First-principles data

We ran r2SCAN meta-GGA on Zr2WN4 (space group Pmmn) and found that its unit cell volume (Z = 6) is 520.0 Å³ and its volume per atom is 12.38 Å³.